1. Mg2GaSbO6 (space group R3): r2SCAN root-mean-square displacement of Mg along one axis at 0 K 0.048 Å, root-mean-square displacement of Ga along one axis at 0 K 0.036 Å, root-mean-square displacement of Sb along one axis at 0 K 0.028 Å, root-mean-square displacement of O along one axis at 0 K 0.051 Å
2. orthorhombic O₂Rb₂ (space group Immm), n-type conduction: r²SCAN + spin-orbit coupling max. power factor/τ (T = 300 K) 7.0 ×10¹⁰ W/(m K² s), max. power factor/τ (T = 600 K) 18 ×10¹⁰ W/(m K² s), max. power factor/τ (T = 900 K) 29 ×10¹⁰ W/(m K² s)
3. tetragonal La₄O₄Pb₃Sn (space group I4mm): MACE-MPA-0 (machine-learned potential) E_form -2.2 eV atom⁻¹
4. ScZrVNi3 (space group R3m): r²SCAN + spin-orbit coupling magnetocrystalline anisotropy constant 0.39 MJ/m³, MAE 0.21 meV per magnetic atom, anisotropy field 4.7 T, magnetic hardness parameter 3.34, theoretical maximum energy product 9 kJ/m³, μ₀M_spin 0.21 T
5. BiCrO3 (space group R-3c): PBEsol (remark: not the ground state) frequency of the lowest Γ-point optical mode (negative values denote imaginary frequencies) -143.6 cm^-1
6. C10H14N4O3 (space group P-1), at 2 GPa: HSE12s (remark: doubtful) orientationally averaged effective hole mass (harmonic average) 5.947 m₀
7. Hf2MoO6 (space group P-1): r²SCAN+U mean Mo spin magnetic moment including the spin polarization it induces 2 μB
8. ZnAlGaSiAs4 (space group I-4): HSE06 orientationally averaged effective hole mass (harmonic average) 0.234 m₀, GH 46.46 GPa, Young's modulus E in the Hill approximation 115.4 GPa, mixing energy relative to ZnGa₂SiAs₄ and ZnAl₂SiAs₄ in the I4̄2m structure 0.908 meV per atom, VRH Poisson's ratio 0.242, speed of sound (longitudinal, polycrystalline) 5.476 km s⁻¹
9. rhombohedral CoO₆Sc₂Ti (space group R3), at 600 kelvin: r²SCAN+U 3rd-order/2nd-order force ratio in percent for thermal displacements with classical statistics 21, percentage contribution of four-phonon processes to the scattering of heat-carrying phonons 11, coherence contribution to lattice thermal conductivity in percent 20
10. orthorhombic Ni₃S₄Tl₂ (space group Fmmm): r²SCAN shifted to the HSE06 gap refractive index at 589 nm for light polarized along a 3.77, real part of the refractive index for E ∥ b at 589 nm 3.88, RI at 589 nm (along c) 4.07
11. CaLaNS (space group R3m): r2SCAN (remark: signs depend on the cell's orientation) piezoelectric strain constant d15 -26.5 pC/N, piezoelectric strain constant d22 14.1 pC/N, piezoelectric strain constant d31 -2.2 pC/N, piezoelectric strain constant d33 -0.1 pC/N
12. tetragonal CaCu₂O₄ (space group I4₁/amd): r2SCAN calcium electric field gradient (Vzz) -6.06 ×10²¹ V/m², Ca-site field-gradient asymmetry parameter 0.00, unsigned quadrupole coupling constant (QCC) of Ca 5.98 MHz, highest Ca NQR frequency 1.28 MHz, copper electric field gradient (Vzz) -14.7 ×10²¹ V/m², Cu-site field-gradient asymmetry parameter 0.20
13. tetragonal Fe₂GeSiY (space group I4mm), under biaxial strain of -0.75% in the (001) plane: HSE06 calculated band gap Eg 0.0 eV
14. MoSi2 on AlN(10-10): r²SCAN with HSE06 band edges (remark: this method failed its lab check) ΦBn 2.19 eV, ΦBp 3.42 eV
15. hexagonal GeO₂, Ga substituting for Ge, at the chemical potential limit most favorable to the defect: r²SCAN with HSE06 band edges defect formation energy E^f for a mid-gap Fermi level 1.64 eV
16. tetragonal Ag₆InMg₂ (space group P4₂/mnm): r2SCAN average partial charge on magnesium by Bader partitioning 1.57 e, average partial charge on silver by Bader partitioning -0.52 e, average partial charge on indium by Bader partitioning -0.04 e
17. orthorhombic ordered Ba₀.₅Sr₂.₅SiO₅ (space group Fmm2), biaxially strained by -3.6% in the (001) plane, cell otherwise fixed: SOGGA11 mean clamped-ion dielectric constant 3.628, long-wavelength refractive index n∞ averaged over polarisation directions 1.905
18. Co6Ga5Ge (space group Cmmm), spins alternating (001) planes: PBEsol density of states within about 0.4 eV of the Fermi energy 0.637 states/eV per atom, maximum atom-resolved spin moment 0.391 μB, total energy with respect to the ferromagnetically initialised solution 6.79 meV per Co atom
19. orthorhombic Co₂CrOs (space group Cmcm): r2SCAN unscreened Drude plasma frequency ħω_p 3.66 eV, smallest eigenvalue of the unscreened plasma frequency tensor 2.85 eV, energy of the lowest-lying plasmon 22.86 eV, solar absorptance of an opaque sample 34 %, luminous transmittance of a 10 nm thick film 7 %, hyperbolic window width 0.00 eV
20. hexagonal AsMoTi (space group P6̄2m): r2SCAN ρλ along the worst axis 51.5 ×10⁻¹⁶ Ω m²
21. monoclinic N₅Ti₄V (space group C2/m): r2SCAN average atomic basin volume of titanium from Bader analysis 7.6 Å³, average atomic basin volume of vanadium from Bader analysis 8.1 Å³, average atomic basin volume of nitrogen from Bader analysis 11.1 Å³
22. tetragonal La₃N₅W (space group I4/mcm): r2SCAN number of electrons in occupied 2p states per N atom 4.0, VBM-referenced center of mass of the occupied N 2p partial DOS -2.78 eV
23. Mg2In3MnS8 (space group R-3m), at 1.5 GPa: PBEsol+DMFT largest persistent d-electron local moment in the paramagnet 3.949 μB, highest instantaneous on-site magnetic moment of the d electrons 4.076 μB
24. hexagonal Ca₃Ge₂PtSn₃ (space group P6̄2m): r2SCAN elastic stiffness C11 79.7 GPa, elastic stiffness C12 70.5 GPa, elastic stiffness C13 33.3 GPa, elastic stiffness C33 128 GPa, elastic stiffness C44 30.6 GPa